We ran r²SCAN+rVV10 on LaAgSb2O5 in P422 and found that its magnetic moment is 0.00 μB/formula unit. We ran r²SCAN on MnCu$_2$Au$_5$ in Pbam and found that its net moment is 0.00 μB/formula unit. We ran LDA on CoNi$_5$Ir in I4mm (remark: another spin order may be lower) and found that its magnetic moment is 4.45 μB/formula unit. We ran r²SCAN+rVV10 on H$_2$O in P4$_2$nm and found that its net moment per formula unit is 0.00 μB. When NaCoNbO$_4$ in P4$_3$22 is calculated with r²SCAN, the net magnetic moment is 0.00 μB per formula unit. When Mg$_5$Al$_2$Te$_8$ in I$\bar{4}$m2 is calculated with r²SCAN+rVV10, the magnetic moment per formula unit is 0.00 μB. We ran GGA-PBE on Ba2CuTeO6 in I4/mmm, #139 (remark: other calculations of this phase find no net moment) and found that its total magnetic moment per formula unit is 1.0 μ_B. When Rb2RuCl4F2 in C2/m, #12 is calculated with r²SCAN+rVV10, the total magnetic moment is 0.00 μB per formula unit. We ran r²SCAN+rVV10 on Fe$_4$GeC$_{12}$O$_{12}$S$_4$ in P$\bar{1}$ and found that its total magnetic moment is 0.00 μB/formula unit. When Y$_2$TiSiO$_7$ in P2$_1$ is calculated with r²SCAN, the net moment per formula unit is 0.00 μB. We ran HISS on Co$_2$Au$_5$Si in Pbam (remark: another spin order may be lower) and found that its net moment per formula unit is 3.62 μB. When AgV$_2$O$_6$ in P$\bar{1}$ is calculated with r²SCAN+rVV10, the total magnetic moment is 0.00 μB/formula unit. We ran HSE on SrAgAsO$_4$ in Cmcm and found that its magnetic moment is 0.00 μB per formula unit. We ran r²SCAN on KTlBiF$_6$ in P2$_1$/c and found that its net moment per formula unit is 0.00 μB. We ran revPBE+D3 on AlV4S8 in F-43m and found that its total magnetic moment per formula unit is 0.99 μ_B. When NaCdVO$_4$ in Cmcm is calculated with r²SCAN, the total spin moment is 0.00 μB per formula unit. We ran r²SCAN+rVV10 on Ba4PtSe3 in Pm-3m and found that its net magnetic moment is 0.00 μB/formula unit. We ran r²SCAN+rVV10 on CsPdPO$_4$ in I4/mcm and found that its net magnetic moment is 0.00 μB/formula unit. We ran r²SCAN on Mg$_4$Hg$_2$O$_3$ in P$\bar{3}$m1 and found that its total spin moment per formula unit is 0.00 μB. We ran SOGGA on V$_3$GaO$_6$ in R3 (remark: another spin order may be lower) and found that its net moment is 6.0 μB/formula unit. We ran r²SCAN+rVV10 on In$_3$GaSb$_4$ in I$\bar{4}$2m and found that its total spin moment per formula unit is 0.00 μB. When Mg$_2$CrGa$_3$ in Cmcm is calculated with r²SCAN, the total magnetic moment per formula unit is 0.00 μ_B. When Ti4CoCu8Al3 in P4/mmm is calculated with HISS (remark: doubtful: the cells may be in different spin or electronic states, so their differences needn't come from the stated change; another spin order may be lower), the total spin moment is 6.19 μB/formula unit. We ran HSE on Ti2AlC MAX phase in P63/mmc and found that its magnetic moment is 0.00 μB per formula unit. We ran r²SCAN on ZnTiN$_2$ in P3m1 and found that its total magnetic moment is 0.00 μB per formula unit. When Ba$_3$SrTi$_4$O$_{10}$ in I4/mmm is calculated with HSE, the total spin moment is 0.39 μB per formula unit. We ran r²SCAN+rVV10 on AgIn$_3$As$_2$S$_2$ in P$\bar{4}$m2 and found that its magnetic moment per formula unit is 0.00 μB. When Na$_3$Mn$_2$Br$_8$ in C2/m is calculated with r²SCAN+U+rVV10, the total magnetic moment per formula unit is 9.00 μ_B. When Gd$_2$Pt$_6$Al$_2$P in Amm2 is calculated with PBE+U, the net moment per formula unit is 0.00 μB. We ran r²SCAN on ZrTiFe$_4$ in F$\bar{4}$3m and found that its total spin moment is 6.90 μB per formula unit. When U$_2$RuC$_2$ in I4/mmm is calculated with r²SCAN, the magnetic moment per formula unit is 0.00 μB. We ran GGA-PBE on SbVO4 in I-4m2 (remark: not the ground state) and found that its magnetic moment is 1.87 μB per formula unit.